## Ni<sub>4</sub>MgCa (#216)
r2SCAN-L results
volume of the conventional unit cell (Z = 4): 337.7 Å³

## TiLa<sub>2</sub>SrO<sub>6</sub> (#148)
r2SCANh results
cell volume V (hexagonal axes): 437.4 Å³
number of atoms in the cell: 30
volume per atom: 14.58 Å³

## BeZnGe<sub>2</sub>N<sub>4</sub> (#82)
r²SCAN results
volume of the conventional unit cell (16 atoms): 163.7 Å³

## Ta4MoS2 (I4/mmm)
r2SCAN+rVV10 results
cell volume (14 atoms): 232.0 Å³
volume per atom: 16.57 Å³

## calciotantite (Ta<sub>4</sub>CaO<sub>11</sub>)
SCAN results
conventional cell volume: 408.3 Å³
number of formula units Z: 2
volume per atom: 12.76 Å³

## Cd<sub>2</sub>GeSe<sub>4</sub> (#39)
GGA-PBEsol results
volume of the unit cell: 724.8 Å³
number of formula units Z: 4
volume per atom: 25.89 Å³

## Pt2PdAl (P4/mbm)
r2SCAN+SOC results
unit cell volume: 118.1 Å³
number of atoms in the cell: 8
volume per atom: 14.77 Å³

## Mo<sub>3</sub>WS<sub>8</sub> (#44)
r2SCAN+D3(BJ) results
volume of the conventional unit cell: 429.3 Å³
number of formula units Z: 2
volume per atom: 17.89 Å³

## BaK<sub>2</sub>OTe (#74)
HSE06+D3 results
cell volume (20 atoms): 568.4 Å³
volume per atom: 28.42 Å³

## PtI<sub>2</sub> (#148)
r²SCAN results
unit-cell volume (hexagonal axes, Z = 18): 1893 Å³

## Cu<sub>4</sub>AgLi<sub>5</sub> (#65)
MS-B86bl results
cell volume (20 atoms): 278.3 Å³

## ZnGeAsP (#9)
HSE results
unit cell volume: 342.2 Å³
number of formula units Z: 4

## CaScTiPt2 (I-4m2)
r²SCAN results
unit cell volume: 212.0 Å³
number of formula units Z: 2
volume per atom: 21.20 Å³

## TiGe<sub>2</sub> (#180)
r²SCAN results
unit cell volume: 142.1 Å³
number of atoms in the cell: 9
volume per atom: 15.79 Å³

## C<sub>6</sub>H<sub>18</sub>Br<sub>2</sub>N<sub>2</sub>Pd (#12)
r2SCAN+rVV10 results
unit cell volume (Z = 2): 582.4 Å³

## Cu<sub>2</sub>O (#67)
r2SCAN+U+rVV10 results
conventional cell volume: 621.6 Å³
number of atoms in the cell: 48

## CuNdO<sub>3</sub> (#12)
r²SCAN results
volume of the conventional unit cell: 268.4 Å³
number of formula units Z: 4

## Cd3ZnBe2S6 (I-42d)
r2SCAN+rVV10 results
unit cell volume: 953.3 Å³
number of formula units Z: 4

## Y<sub>2</sub>Se<sub>3</sub> (#70)
r²SCAN results
unit-cell volume (80 atoms): 2328 Å³
volume per atom: 29.10 Å³

## Ga<sub>3</sub>F<sub>8</sub> (#71)
r²SCAN results
unit-cell volume (Z = 4): 647.2 Å³

## LiBF4 (Pmn21)
PBE0 results
unit cell volume: 122.4 Å³
number of atoms in the cell: 12

## 4H-Si
optB88-vdW results
volume of the unit cell (8 atoms): 162.9 Å³

## GaTi<sub>2</sub> (#63)
GGA-PBEsol results
cell volume V: 188.5 Å³
number of atoms in the cell: 12

## Co<sub>2</sub>LiO<sub>4</sub> (#141)
r2SCAN+U results
unit cell volume (Z = 8): 506.2 Å³